Calculated properties

PBEsol predicts that LiZnPO4 (I-4) has a bulk modulus of 66 GPa.

r2SCAN+U predicts that Fe5Si3O12 (Cc) has a gap slope with pressure of -13.8 meV/GPa, a computed gap slope with log volume of 2.25 eV, a computed least direct gap slope with log volume of 2.18 eV, a log moment slope with log volume of 0.03 and a hydrostatic bulk modulus of 163 GPa.